{"compound": "tetragonal NdCoAsO", "space_group": "P4/nmm", "method": "r2SCAN", "magnetic moment at the cobalt sites with 4f moments omitted [Bohr magnetons]": 0.64}
{"compound": "tetragonal PrFeGe3", "space_group": "I4mm", "method": "r2SCAN", "magnetic moment at the praseodymium sites with 4f moments omitted [Bohr magnetons]": -0.08, "magnetic moment at the iron sites with 4f moments omitted [Bohr magnetons]": 1.55}